Calculated properties

Task: estimate the r2SCAN+rVV10 result for the Tl (0001)/1L GaS junction.
Answer: work of separation without relaxation 0.331 J/m², monolayer–substrate separation 3.175 angstrom, WF of the contact 3.622 eV and vacuum level change (sheet-covered minus bare surface) 0.238 eV

Q: What does r2SCAN+U+rVV10 give for KNaFe2Cl8 (C2/m)?
A: The net spin moment is 0.00 μB per atom.

Task: estimate the r2SCAN+rVV10 result for K3Ho3US8 (R-3m, rhombohedral) (remark: 4f levels left out).
Answer: ΔE_hull 16 meV per atom, crystal density 4.54 g/cc and net non-4f magnetic moment 0.00 μB per formula unit

Q: What does r2SCAN+U give for a neutral O vacancy in VO2 (Pmma) (site 2e at 0.25 0 0.95, O-rich)?
A: The defect formation enthalpy ΔHf is 3.13 eV.

Task: estimate the GGA-PBEsol result for MoVC (I-42d, tetragonal).
Answer: calculated band gap 0.00 eV
Experiment gives MoVC (hexagonal) a band gap of 0 eV (a metal, no gap).

Task: estimate the HSE06 hybrid DFT result for ordered Ge0.125Si0.875 (I213, cubic).
Answer: calculated Eg^dir 1.22 eV and calculated electronic band gap Eg with SOC included 1.07 eV

Q: What does Eliashberg theory (on r2SCAN's linear response, with PBEsol's spin-orbit correction) give for MgRu2Sb (Fm-3m, cubic)?
A: The r2SCAN electronic specific heat coefficient γ, including any spin-orbit correction is 3.32 mJ/(mol K²), the anisotropic Eliashberg Tc with the r2SCAN functional (incl. SOC correction, if any) is 0.0 K, the EPC constant λ is 0.14, the Tc from the isotropic Eliashberg equations using r2SCAN with any SOC correction applied is 0.0 K, the electron–phonon coupling constant times mean square phonon energy (r2SCAN, including any spin–orbit correction) is 65 meV² and the logarithmic average phonon frequency ω_log is 19.4 meV.

Q: What does GGA-PBEsol give for CoNiCuSn2 (P3m1, trigonal) (-2% biaxial strain in the (11-20) plane)?
A: The lowest q = 0 optical phonon frequency ν_opt (minus sign if imaginary) is 104.2 cm-1.

Task: estimate the GGA-PBEsol result for ordered ScP0.2As0.8 (Immm, orthorhombic).
Answer: formation enthalpy -1.43 eV atom⁻¹

Task: estimate the Boltzmann equation in the hybrid HSE06, with Ga's mass set to 114.8 result for Ag2InGaO4 (P2/m, monoclinic) (temperature: 300, mass of: Ga, mass: 114.8).
Answer: proportion of lattice thermal conductivity due to interband phonon tunnelling at 300 K (Boltzmann transport, HSE06, modified mass for one element) 1.88 %, Γ_4ph/Γ_total of heat-carrying modes (300 K, BTE, HSE06, modified mass for one element) 15.4 %, MFP above which phonons carry half of the heat at 300 K (HSE06 Boltzmann transport, mass of one element altered) 96.3 nm, lattice thermal conductivity along the a axis at 300 K from the Boltzmann transport equation using HSE06, with the mass of one element altered 9.92 W/m-K, BTE-calculated LTC along the b axis at 300 K using the HSE06 hybrid functional with one element assigned a different mass 8.70 W/m-K and lattice thermal conductivity along the c axis at 300 K (BTE, HSE06) with the atomic mass of one element altered 20.49 W/m-K

Task: estimate the r2SCAN meta-GGA result for ZrSi2-type HfSi2.
Answer: u_rms(Hf) along a at 298 K 0.054 angstrom, root-mean-square displacement of hafnium atoms along b at 298 K 0.057 angstrom, root mean square atomic displacement (Hf, ∥ c, 298 K) 0.055 angstrom, u_rms(Si) along a at 298 K 0.067 angstrom, root-mean-square displacement of silicon atoms along b at 298 K 0.075 angstrom and root mean square atomic displacement (Si, ∥ c, 298 K) 0.064 angstrom

Q: What does r2SCAN+rVV10 give for Cs2CaPuBr6 (Fm-3m)?
A: The local magnetic moment on Pu is 5.48 Bohr magnetons.

Q: What does r2SCAN+DMFT at 600 K with a fixed double counting, paramagnetic give for PrCoIn2 (Cmmm, orthorhombic) (double counting: fixed, bands: r2scan, kelvin: 600) (remark: 4f levels left out; 4f moments left out)?
A: The PM-state E_gap (DMFT) is 0.0 eV, the DFT+DMFT mass enhancement factor is 1.34, the DMFT Sommerfeld coefficient per mole of formula units is 10.4 mJ/(mol K²), the largest dynamically screened local magnetic moment along a single axis in the paramagnetic phase (DMFT) is 0.35 Bohr magnetons and the largest unscreened (instantaneous) local moment along one axis within DMFT is 1.47 Bohr magnetons.

Task: estimate the MS2 result for MgZr3N (Pm-3m) (remark: doubtful: it includes the strain energy of another functional's geometry).
Answer: formation enthalpy -0.78 eV atom⁻¹

Task: estimate the r2SCAN meta-GGA result for Mg3Pd2Au (P4/mmm, tetragonal).
Answer: atomic volume 16.3 Å³ per atom

Q: What does r2SCAN meta-GGA give for a neutral carbon-on-silicon antisite (site 2 of 2) in NbSi4C5 (I-4m2, tetragonal) (50-atom cell, from the pure elements)?
A: The defect formation enthalpy ΔHf is 3.41 eV.

Q: What does GGA-PBEsol give for In7P2AsSb4 (R3m, rhombohedral)?
A: The calculated band gap is 0.00 eV.

Task: estimate the r2SCAN+rVV10 result for a (10-2) slab of Bi3SbSe6 (P21/m, monoclinic).
Answer: surface ionization potential (IP) 5.38 eV

Task: estimate the r2SCAN+rVV10 result for a CaO (100) (Fm-3m)/YCuS2 (001) (Pnma) junction.
Answer: ideal work of separation (W_sep) 0.555 J/m², shortest nearest-neighbour distance across the interface 1.90 angstrom and interfacial dipole shift -1.23 eV

Q: What does PET-MAD-S 1.6 (machine-learned potential) give for LuSe (P63/mmc, hexagonal)?
A: The formation enthalpy is -1.81 eV atom⁻¹.

Q: What does r2SCAN+rVV10 give for P4/mmm FePd(101) on P42/mnm GeO2(101)?
A: The shortest nearest-neighbour distance across the interface is 1.92 angstrom and the interfacial dipole shift is -0.941 eV.

Q: What does r2SCAN meta-GGA give for SrAu2Ge2 (P4/nmm, tetragonal)?
A: The Im ε_inter at ħω = 0.5 eV is 70, the Im ε_inter at ħω = 0.75 eV is 41, the Im ε_inter at ħω = 1 eV is 28, the Im ε_inter at ħω = 1.25 eV is 21, the Im ε_inter at ħω = 1.5 eV is 14 and the Im ε_inter at ħω = 2 eV is 11.

Q: What does r2SCAN+rVV10 shifted to the HSE06 gap give for C8H12F6N3P (P-1, triclinic)?
A: The refractive index n at 28° from [100] (λ = 589 nm) is 1.52, the RI at 589 nm (35° from the c axis) is 1.57 and the index of refraction at 55° to the b-axis for a wavelength of 589 nm is 1.62.

Task: estimate the HISS result for a (10-10) slab of Sc6MnAs2 (P-62m, hexagonal) (18.7 Å film).
Answer: electronic density of states near the Fermi level (within about 0.2 eV) 0.469 states/eV per atom

Task: estimate the r2SCAN with HSE06 band edges result for an indium monovacancy in CuZn3InS5 (P1, triclinic) (site 1a at 0.5 0.06 0.8, in the growth that favours it most) (remark: further charges may be stable).
Answer: formation energy at the VBM for charge state +1 2.40 eV, formation energy at the VBM for charge state 0 3.19 eV, formation energy at the VBM for charge state -1 3.46 eV, formation energy at the VBM for charge state -2 3.94 eV and formation energy at the VBM for charge state -3 5.63 eV

Task: estimate the r2SCAN+rVV10 result for TlSnCl3 (R-3, rhombohedral).
Answer: atomic volume 31.3 Å³ per atom

Task: estimate the r2SCAN meta-GGA result for the (010) surface of LiNd2O3H (Immm) (7.3 Å film).
Answer: surface ionization potential (IP) 3.86 eV

Q: What does r2SCAN meta-GGA give for P substituting for N (site 3 of 5) in Ga7AlN5As3 (P1) (1 in 10)?
A: The energy of substitution is 0.08 eV.

Task: estimate the r2SCAN meta-GGA result for Pb4SnSSe4 (I4/m).
Answer: atomic volume 28.5 Å³ per atom

Q: What does r2SCAN with spin–orbit coupling give for holes in the valence band of AgGeNbO5 (C2/c, monoclinic) (remark: The holes are so heavy that they may hop rather than move in bands, which the calculation assumes)?
A: The Seebeck coefficient (1e+18 cm⁻³ doping, 600 K) is 805 μV/K, the Seebeck coefficient (1e+19 cm⁻³ doping, 600 K) is 606 μV/K, the Seebeck coefficient (1e+20 cm⁻³ doping, 600 K) is 408 μV/K and the Seebeck coefficient (1e+21 cm⁻³ doping, 600 K) is 208 μV/K.

Q: What does r2SCAN+rVV10 give for Rb2ZnSe2 (Ibam)?
A: The average Bader charge of Rb is 0.79 e, the average Bader charge of Zn is 0.75 e and the average Bader charge of Se is -1.17 e.

Task: estimate the r2SCAN meta-GGA result for Y3Ga3Si (Imm2, orthorhombic).
Answer: fractional change in magnetic moment per fractional change in volume -1.27 and bulk modulus 78.8 GPa